First-principles data

With r²SCAN with HSE06 band edges, we obtain for a substitutional lithium impurity at the zinc site in MgO2Zn in No. 26 (remark: further charges may be stable) a ZPL energy for electron capture by the 0 charge state of 2.65 eV, a Franck–Condon shift for electron capture at charge 0 of 0.88 eV, an average phonon energy for electron capture in charge state 0 of 55 meV, a lower limit on the Huang–Rhys factor for electron capture by a center of charge 0 of 16.0, a classical CC-diagram barrier to nonradiative electron trapping by a defect of charge 0 of 0.90 eV and an emission peak energy for radiative electron capture in charge state 0 of 1.77 eV.
With r²SCAN with HSE06 band edges, we obtain for V on Zn's site in ZnWO3F2 in Cmcm a zero-phonon line for hole capture in charge state +1 of 2.74 eV, a reorganisation energy λ for hole capture by a centre of charge +1 of 1.02 eV, a mean energy of the phonons coupled to hole capture by a centre of charge +1 of 96 meV, a S (Huang–Rhys, lower bound) for h⁺ capture at q = +1 of 10.7 and a PL peak position for radiative hole capture by the +1 charge state of 1.72 eV.
Calculations on interstitial hydrogen in GeMg6O8 in No. 225 with r²SCAN with HSE06 band edges (remark: further charges may be stable) yield a zero-phonon line for hole capture in charge state -1 of 5.13 eV, a reorganisation energy λ for hole capture by a centre of charge -1 of 1.54 eV, a mean energy of the phonons coupled to hole capture by a centre of charge -1 of 66 meV, a S (Huang–Rhys, lower bound) for h⁺ capture at q = -1 of 23.5, a classical hole capture barrier from the configuration coordinate diagram (initial charge -1) of 2.09 eV and a PL peak position for radiative hole capture by the -1 charge state of 3.59 eV.
Calculations on a barium vacancy in BaO8PdS2 in No. 12 with r²SCAN with HSE06 band edges (remark: further charges may be stable) yield a ZPL energy for electron capture by the -1 charge state of 1.08 eV, a Franck–Condon shift for electron capture at charge -1 of 0.54 eV, an average phonon energy for electron capture in charge state -1 of 104 meV, a lower limit on the Huang–Rhys factor for electron capture by a center of charge -1 of 5.2 and a classical CC-diagram barrier to nonradiative electron trapping by a defect of charge -1 of 0.13 eV.
With r²SCAN with HSE06 band edges, we obtain for Cd on S's site in Cd3BeS4 in I-42m a zero-phonon line for hole capture in charge state +1 of 1.82 eV, a reorganisation energy λ for hole capture by a centre of charge +1 of 0.56 eV, a mean energy of the phonons coupled to hole capture by a centre of charge +1 of 22 meV, a S (Huang–Rhys, lower bound) for h⁺ capture at q = +1 of 25.6, a classical hole capture barrier from the configuration coordinate diagram (initial charge +1) of 0.70 eV and a PL peak position for radiative hole capture by the +1 charge state of 1.26 eV.
With r²SCAN with HSE06 band edges, we obtain for a substitutional chromium impurity at the gallium site in CuPt-type GaInP2 a zero-phonon line for hole capture in charge state -1 of 0.87 eV, a reorganisation energy λ for hole capture by a centre of charge -1 of 0.12 eV, a mean energy of the phonons coupled to hole capture by a centre of charge -1 of 28 meV, a S (Huang–Rhys, lower bound) for h⁺ capture at q = -1 of 4.2, a classical hole capture barrier from the configuration coordinate diagram (initial charge -1) of 1.19 eV and a PL peak position for radiative hole capture by the -1 charge state of 0.75 eV.
With r²SCAN with HSE06 band edges, we obtain for a substitutional silicon impurity at the aluminum site in AlO3Y in No. 62 a zero-phonon line for hole capture in charge state -3 of 6.14 eV, a reorganisation energy λ for hole capture by a centre of charge -3 of 1.18 eV, a mean energy of the phonons coupled to hole capture by a centre of charge -3 of 60 meV, a S (Huang–Rhys, lower bound) for h⁺ capture at q = -3 of 19.7 and a PL peak position for radiative hole capture by the -3 charge state of 4.96 eV.
With r²SCAN with HSE06 band edges, we obtain for a substitutional carbon impurity at the oxygen site in IrO9V3 in No. 15 (8f site at (0.1, 0.39, 0.91)) (remark: further charges may be stable) a ZPL energy for electron capture by the +1 charge state of 0.84 eV, a Franck–Condon shift for electron capture at charge +1 of 0.24 eV and an emission peak energy for radiative electron capture in charge state +1 of 0.61 eV.
With r²SCAN with HSE06 band edges, we obtain for a substitutional dysprosium impurity at the lithium site in AlH6K2Li in No. 166 a zero-phonon line for hole capture in charge state +1 of 2.15 eV, a reorganisation energy λ for hole capture by a centre of charge +1 of 1.03 eV, a mean energy of the phonons coupled to hole capture by a centre of charge +1 of 86 meV, a classical hole capture barrier from the configuration coordinate diagram (initial charge +1) of 0.31 eV, a PL peak position for radiative hole capture by the +1 charge state of 1.12 eV and a FWHM at room temperature of the luminescence from hole capture by a centre of charge +1 of 0.72 eV.
With r²SCAN with HSE06 band edges, we obtain for a substitutional carbon impurity at the antimony site in BO3SbSr3 in No. 194 a zero-phonon line for hole capture in charge state -1 of 1.65 eV, a reorganisation energy λ for hole capture by a centre of charge -1 of 0.59 eV, a mean energy of the phonons coupled to hole capture by a centre of charge -1 of 32 meV, a S (Huang–Rhys, lower bound) for h⁺ capture at q = -1 of 18.5, a classical hole capture barrier from the configuration coordinate diagram (initial charge -1) of 0.47 eV and a PL peak position for radiative hole capture by the -1 charge state of 1.06 eV.
With r²SCAN with HSE06 band edges, we obtain for a substitutional cobalt impurity at the neodymium site in B3NdO6 in No. 15 (remark: further charges may be stable) a zero-phonon line for hole capture in charge state -2 of 5.44 eV, a reorganisation energy λ for hole capture by a centre of charge -2 of 0.89 eV, a mean energy of the phonons coupled to hole capture by a centre of charge -2 of 96 meV, a classical hole capture barrier from the configuration coordinate diagram (initial charge -2) of 5.78 eV, a PL peak position for radiative hole capture by the -2 charge state of 4.54 eV and a FWHM at room temperature of the luminescence from hole capture by a centre of charge -2 of 0.71 eV.
Calculations on interstitial F in SrAlF5 in P21/c with r²SCAN with HSE06 band edges yield a ZPL energy for electron capture by the 0 charge state of 6.80 eV, a Franck–Condon shift for electron capture at charge 0 of 2.59 eV, an average phonon energy for electron capture in charge state 0 of 45 meV, a lower limit on the Huang–Rhys factor for electron capture by a center of charge 0 of 57.8, a classical CC-diagram barrier to nonradiative electron trapping by a defect of charge 0 of 1.71 eV and an emission peak energy for radiative electron capture in charge state 0 of 4.21 eV.
With r²SCAN with HSE06 band edges, we obtain for a substitutional magnesium impurity at the gallium site in GaLaO4Sr in No. 107 (remark: further charges may be stable) a ZPL energy for electron capture by the 0 charge state of 3.89 eV, a Franck–Condon shift for electron capture at charge 0 of 0.85 eV, an average phonon energy for electron capture in charge state 0 of 46 meV, a lower limit on the Huang–Rhys factor for electron capture by a center of charge 0 of 18.4, a classical CC-diagram barrier to nonradiative electron trapping by a defect of charge 0 of 2.71 eV and an emission peak energy for radiative electron capture in charge state 0 of 3.04 eV.
Calculations on B on In's site in bixbyite In2O3 in Ia-3 (site 24d at 0.28 0 0.25) with r²SCAN with HSE06 band edges yield a ZPL energy for electron capture by the +1 charge state of 1.51 eV, an average phonon energy for electron capture in charge state +1 of 49 meV and a classical CC-diagram barrier to nonradiative electron trapping by a defect of charge +1 of 0.13 eV.
With r²SCAN with HSE06 band edges, we obtain for Sr vacancy in Sr6TiO8 in Fm-3m a ZPL energy for electron capture by the -1 charge state of 3.40 eV, a Franck–Condon shift for electron capture at charge -1 of 1.21 eV, an average phonon energy for electron capture in charge state -1 of 49 meV, a lower limit on the Huang–Rhys factor for electron capture by a center of charge -1 of 24.8, a classical CC-diagram barrier to nonradiative electron trapping by a defect of charge -1 of 0.99 eV and an emission peak energy for radiative electron capture in charge state -1 of 2.19 eV.
With r²SCAN+rVV10 with HSE06 band edges, we obtain for interstitial H in WO(P2O7) in C2/m (remark: further charges may be stable) a zero-phonon line for hole capture in charge state 0 of 2.60 eV, a reorganisation energy λ for hole capture by a centre of charge 0 of 0.77 eV, a mean energy of the phonons coupled to hole capture by a centre of charge 0 of 124 meV, a S (Huang–Rhys, lower bound) for h⁺ capture at q = 0 of 6.2, a classical hole capture barrier from the configuration coordinate diagram (initial charge 0) of 1.10 eV and a PL peak position for radiative hole capture by the 0 charge state of 1.84 eV.